HSE06 hybrid DFT run on Zr8Co2NiPd [P422] finished: unit cell volume = 223.8 Å³, number of formula units Z = 1